Calculated properties

[HSE06] ZnSnS3 (#148): calculated bandgap = 2.18 eV
[HSE06] HoH2I (#166) (remark: 4f levels left out): calculated bandgap = 2.27 eV
[HSE06] paramontroseite vanadium dioxide, uniaxially strained by -1% along [001] (remark: doubtful): calculated bandgap = 0.86 eV; vs experimental value: unstrained VO2 (phase not stated): optical gap = 0.6 eV (threshold of d-d transitions, semiconducting phase, optical absorption)
[HSE06] CaCoC (#14): calculated bandgap = 0.00 eV
[r2SCAN] YAuZn4 (#63): calculated bandgap = 0.00 eV
[PBEsol] TiPdP, (001) film, about 11 Å thick (on the ordered crystal's own axes), with Zr for the outermost Ti: calculated bandgap = 0.00 eV
[vdW-DF2] RuNiAl2 (#65): calculated bandgap = 0.00 eV
[HSE06] ordered HgS0.25Se0.5Te0.25 (#12): calculated bandgap = 0.00 eV